Simulation summary

Within DFT (r2SCAN), Ga2Ru (space group Fddd, No. 70) (at 4.5 GPa) is found to have a lowest ω_opt(Γ) (< 0 if imaginary) of 85.11 cm^-1. Within rVV10, BCl3 (space group P63/m) is found to have a lowest ω_opt(Γ) (< 0 if imaginary) of 44.25 cm^-1. Within DFT (PBEsol), CuPdLa2Ge2 (space group P-6m2, No. 187) is found to have a lowest ω_opt(Γ) (< 0 if imaginary) of 23.01 cm^-1, a basal-plane resistivity due to electron-phonon scattering at 300 K of 53.55 μΩ·cm, a c-axis electron-phonon resistivity at 300 K of 388.0 μΩ·cm, a λ of 0.566 and an electron mean free path (EMFP) at 300 K of 3.614 nm. Within MACE-MPA-0 (machine-learned potential), TaHfSi2CGe3 (space group Cm, No. 8) is found to have a lowest ω_opt(Γ) (< 0 if imaginary) of 37.95 cm^-1. ordered Sn0.5Ge0.25Si0.25 (space group R3m, No. 160) was studied in DFT (r2SCAN), where its lowest ω_opt(Γ) (< 0 if imaginary) equals 36.11 cm^-1. Within DFT (PBEsol), LiLaS2 (space group P-3m1) is found to have a lowest ω_opt(Γ) (< 0 if imaginary) of -89.40 cm^-1, a relative permittivity εr (electronic contribution, averaged over directions) of 6.011, a n∞ (orientational average) of 2.452 and an optical birefringence (extraordinary minus ordinary) of -0.276. Within DFT (r2SCAN), AlNi2 (space group Cmc21, No. 36) (at 2.5 GPa) is found to have a lowest ω_opt(Γ) (< 0 if imaginary) of 80.53 cm^-1. Within DFT (r2SCAN), VP2 (space group C2/m) (-1.6% uniaxial strain along [001]) is found to have a lowest ω_opt(Γ) (< 0 if imaginary) of 221.3 cm^-1.